Simulation summary

Task: estimate the HSEsol result for Y4SiGeS2 (I-4m2).
Answer: volume of the conventional unit cell 361.7 Å³ and number of formula units Z 2

Q: What does DFT (r2SCAN) give for Ba$_{2}$Ag$_{2}$CoO$_{2}$Se$_{2}$ (I4/mmm)?
A: The volume of the conventional unit cell is 362.8 Å³ and the number of atoms in the cell is 18.

Q: What does PET-MAD-S 1.6 (machine-learned potential) give for KBiHf$_{2}$O$_{6}$ (Fm$\bar{3}$m)?
A: The volume of the conventional unit cell (40 atoms) is 552.1 Å³.

Task: estimate the r2SCAN+U result for CsCr$_{3}$O$_{8}$ (P$\bar{3}$m1).
Answer: volume of the conventional unit cell (Z = 1) 205.0 Å³